Computed values

AlIr4Ti3 in Pmma by DFT-r2SCAN → interband part of Im ε(ω) at a photon energy of 0.5 eV 55, interband part of Im ε(ω) at a photon energy of 0.75 eV 31, interband part of Im ε(ω) at a photon energy of 1 eV 28, interband part of Im ε(ω) at a photon energy of 1.25 eV 24, interband part of Im ε(ω) at a photon energy of 1.5 eV 23, interband part of Im ε(ω) at a photon energy of 2 eV 24
In2AsP(001) with a WN overlayer by r2SCAN with HSE06 band edges (remark: this method failed its lab check) → φBn -0.22 eV, φBp 0.97 eV
PaN in Fm-3m by DFT-r2SCAN → L* value 75, color coordinate a* 4, CIELAB yellow-blue coordinate b* 27, chroma C* 27
ordered Mg1.5Zn0.5GeO4 in R-3m, Sb replacing Ge (Sb_{Ge}), 1 in 4 by WC (remark: doubtful) → net spin magnetisation per cell 0.125 μ_B, maximum local spin moment 0.023 μ_B